formula & symmetry & theory & inversion energy by r2SCAN (negative if inverted) [eV] \\
\hline
CaZn2As2 & P-3m1 & r²SCAN with spin-orbit coupling & 0.81 \\